Calculations on Na2K (P63/mmc) with DFT-PBEsol yield a bulk modulus K of 6 GPa.